Simulation summary

r2SCAN with HSE06 band edges gives N on O's site in β-Zn2P2O7 in C2/m (site 2c at 0 0 0.5) a donor ionization energy (0/1+) of 5.77 eV, an acceptor ionization energy (1-/0) of 1.83 eV and a trap depth E_c − E_t (1-/0) of 4.10 eV. DD-RSH-CAM predicts that a Cr dopant on a Ga site (CrGa) in BiGaO6Te in #149 has a donor ionization energy (0/1+) of 4.10 eV, a trap level E_t − E_v (2-/0) of 3.77 eV and a trap depth E_c − E_t (2-/0) of 0.66 eV. r2SCAN with HSE06 band edges predicts that a Fe dopant on a Li site (FeLi) in LiO2Pr in #14 (remark: further charges may be stable; 4f levels left out) has a trap depth E_c − E_t (2+/3+) of 4.40 eV, a trap level E_t − E_v (1+/2+) of 2.17 eV, a trap depth E_c − E_t (1+/2+) of 2.79 eV, a trap level E_t − E_v (0/1+) of 3.31 eV and a donor ionization energy (0/1+) of 1.65 eV. r2SCAN with HSE06 band edges gives a N dopant on an O site (NO) in Li4O5W in #2 (Wyck. 2i, x/a = 0.17, y/b = 0.81, z/c = 0.57) a trap depth E_c − E_t (2+/3+) of 4.01 eV.